Computed values

| formula | symmetry | theory | remark | magnetic moment per formula unit [μB] |
|---|---|---|---|---|
| VSn2Pt2S10 | P-3m1 | r2SCAN+D3(BJ) | another spin order may be lower | 1.03 |
| Cd2TeSe | Cmmm | r2SCAN+rVV10 | - | 0.00 |